Simulation summary

Calculations on selenium-site arsenic (As_Se) in Ga2SbSe4 (P4/nnc) (in the growth that favours it most) with r²SCAN+rVV10 with HSE06 band edges yield a formation energy at the VBM for charge state -1 of 1.61 eV.
With r²SCAN with HSE06 band edges, we obtain for the zirconium vacancy (V_Zr) in Hf3ZrO8 (P-1) (in the growth that favours it most) (remark: further charges may be stable) a formation energy at the VBM for charge state +1 of 5.73 eV, a formation energy at the VBM for charge state 0 of 6.38 eV, a formation energy at the VBM for charge state -1 of 8.23 eV, a formation energy at the VBM for charge state -2 of 10.26 eV, a formation energy at the VBM for charge state -3 of 11.79 eV and a formation energy at the VBM for charge state -4 of 13.86 eV.
Calculations on Cd vacancy in MgHg2Cd2Te5 (I-4m2) (in the growth that favours it most) with r²SCAN+rVV10 with HSE06 band edges (remark: further charges may be stable) yield a formation energy at the VBM for charge state +4 of 2.15 eV, a formation energy at the VBM for charge state +3 of 1.71 eV, a formation energy at the VBM for charge state +2 of 1.56 eV, a formation energy at the VBM for charge state +1 of 2.11 eV, a formation energy at the VBM for charge state 0 of 1.89 eV and a formation energy at the VBM for charge state -2 of 2.28 eV.
With r²SCAN with HSE06 band edges, we obtain for antisite strontium on the hafnium sublattice (Sr_Hf) in perovskite strontium hafnium sulfide (in the growth that favours it most) (remark: further charges may be stable) a formation energy at the VBM for charge state 0 of 2.22 eV and a formation energy at the VBM for charge state -2 of 3.98 eV.
Calculations on N on P's site in black P (Cmce) (in the growth that favours it most) with r²SCAN+rVV10 with HSE06 band edges yield a formation energy at the VBM for charge state 0 of 1.73 eV, a formation energy at the VBM for charge state -1 of 2.67 eV and a formation energy at the VBM for charge state -2 of 3.33 eV.
With r²SCAN with HSE06 band edges, we obtain for N on O's site in BaSrZn2O2Se2 (P3m1) (site 1c at 2/3 1/3 0.93, in the growth that favours it most) a formation energy at the VBM for charge state +1 of 2.42 eV, a formation energy at the VBM for charge state 0 of 2.97 eV and a formation energy at the VBM for charge state -1 of 4.80 eV.
Calculations on V on Ti's site in rutile TiO2 (P42/mnm) (in the growth that favours it most) with r²SCAN with HSE06 band edges yield a formation energy at the VBM for charge state -1 of 2.49 eV and a formation energy at the VBM for charge state -2 of 5.35 eV.
Calculations on Cd vacancy in CdGaSbS (R3m) (in the growth that favours it most) with r²SCAN+rVV10 with HSE06 band edges yield a formation energy at the VBM for charge state 0 of 2.00 eV, a formation energy at the VBM for charge state -1 of 2.03 eV and a formation energy at the VBM for charge state -2 of 2.15 eV.
Calculations on neodymium-site dysprosium (Dy_Nd) in neodymium gallium borate (R32) (in the growth that favours it most) with r²SCAN with HSE06 band edges (remark: further charges may be stable) yield a formation energy at the VBM for charge state 0 of -0.02 eV.
Calculations on antisite cadmium on the sulfur sublattice (Cd_S) in Cd4OS3 (Pmn21) (site 2a at 0 0.15 0.61, in the growth that favours it most) with r²SCAN with HSE06 band edges (remark: further charges may be stable) yield a formation energy at the VBM for charge state +2 of -1.43 eV.
With r²SCAN+rVV10 with HSE06 band edges, we obtain for Mg on Cd's site in MgCdSe2 (P-4m2) (in the growth that favours it most) a formation energy at the VBM for charge state +2 of 0.78 eV and a formation energy at the VBM for charge state 0 of 0.01 eV.
With r²SCAN with HSE06 band edges, we obtain for silver-site strontium (Sr_Ag) in Ag2InGaO4 (P-3m1) (in equilibrium with the phases into which the crystal would decompose) a formation energy at the VBM for charge state +1 of 1.05 eV and a formation energy at the VBM for charge state 0 of 2.76 eV.